Q: What does r2SCAN give for Hg2S4Si (I-42m)?
A: The a-axis lattice thermal conductivity at 300 K (r2SCAN, phonon BTE) is 0.55 W/mK, the b-axis lattice thermal conductivity at 300 K from the Boltzmann transport equation with r2SCAN is 0.55 W/mK, the c-axis κ_lat at 300 K from first-principles Boltzmann transport (r²SCAN) is 0.52 W/mK, the Λ50 at 300 K (phonon BTE, r2SCAN) is 7.9 nm, the r2SCAN-BTE orientationally averaged lattice thermal conductivity at 300 K in the isotopically pure limit is 0.55 W/mK and the four-phonon (4ph) share of scattering among the phonons responsible for heat transport at 300 K from the Peierls–Boltzmann equation in r2SCAN is 35.9 %.